Computed values

ScMnFe4 [F-43m, no. 216]
functional: phonons alone in PBEsol, with the spins held in order, at 300 K
remark: relaxed again to a volume 11% smaller than its try's
electron-phonon resistivity ρ_e-ph at T = 300 K: 17.97 μΩ cm
phonon-limited electron mean free path at 300 K: 6.5 nm

Sc5N4 [I4/m, no. 87], spin-orbit: if heavy
functional: phonons alone in r2SCAN, at 300 K
electron-phonon resistivity ρ_e-ph at T = 300 K: 22.09 μΩ cm
r2SCAN electron mean free path at 300 K, including any spin-orbit correction: 12.5 nm

LaTh3C2N2 [R-3m], spin-orbit: if heavy
functional: the Boltzmann equation for a metal (on r2SCAN's electron-phonon coupling, with PBEsol's spin-orbit correction)
electron-phonon resistivity ρ_e-ph at T = 300 K: 41.12 μΩ cm
minimum over directions of the phonon-limited resistivity ρ at 300 K (r2SCAN, with SOC correction if any): 40.39 μΩ cm
r2SCAN electrical resistivity anisotropy ratio (max/min, including any SOC correction): 1.06
electron mean free path λ (300 K): 5.8 nm
Drude relaxation time at 300 K (r2SCAN, with any spin-orbit correction): 9.0 fs
r2SCAN resistivity of a square wire of width 8 nm at 300 K, including any spin-orbit correction: 66.8 μΩ cm

FeNi6Zn [Fm-3m, no. 225]
functional: phonons alone in PBEsol, with the spins held in order, at 300 K
electron-phonon resistivity ρ_e-ph at T = 300 K: 3.70 μΩ cm
phonon-limited electron mean free path at 300 K: 36.3 nm

CaLaSe2 [P4/mmm, no. 123], spin-orbit: if heavy
functional: phonons alone in r2SCAN, at 300 K
electron-phonon resistivity ρ_e-ph at T = 300 K: 18.91 μΩ cm
r2SCAN electron mean free path at 300 K, including any spin-orbit correction: 11.3 nm